DFT results

formula; space group; method; result
BaMnRuAs2; I-4m2; DFT (r2SCAN); "Ba-site V_zz -8.33 ×10²¹ V/m²; Ba quadrupolar asymmetry parameter η_Q 0.00; Ba quadrupolar coupling constant C_Q (absolute value) 47.5 MHz; highest zero-field quadrupole resonance frequency of the Ba nuclei 23.8 MHz; Mn-site V_zz 3.77 ×10²¹ V/m²; Mn quadrupolar asymmetry parameter η_Q 0.00"
monoclinic RbPb2IO6; P21/c, no. 14; DFT (r2SCAN); "Rb-site V_zz -7.68 ×10²¹ V/m²; Rb quadrupolar asymmetry parameter η_Q 0.73; Rb quadrupolar coupling constant C_Q (absolute value) 24.8 MHz; highest zero-field quadrupole resonance frequency of the Rb nuclei 13.4 MHz; Pb-site V_zz 14.1 ×10²¹ V/m²; Pb quadrupolar asymmetry parameter η_Q 0.89"
SnP2O6; C2221; DFT (r2SCAN); "Sn-site V_zz -18.0 ×10²¹ V/m²; Sn quadrupolar asymmetry parameter η_Q 0.20"
LaCrO4Br; C2/m; DFT (r2SCAN); "La-site V_zz 1.38 ×10²¹ V/m²; La quadrupolar asymmetry parameter η_Q 0.55; La quadrupolar coupling constant C_Q (absolute value) 6.87 MHz; highest zero-field quadrupole resonance frequency of the La nuclei 1.43 MHz; Cr-site V_zz 3.26 ×10²¹ V/m²; Cr quadrupolar asymmetry parameter η_Q 0.31"